MgLa2SiO6 in R-3 by DFT-LDA (remark: doubtful: it includes the strain energy of another functional's geometry) -> formation energy -3.53 eV/atom